* MgIn2Se4 [I-4, no. 82]: r²SCAN Hill shear modulus 15.90 GPa, aggregate Young's modulus Y (VRH) 40.57 GPa, C11 40.38 GPa, C12 23.36 GPa, C13 24.77 GPa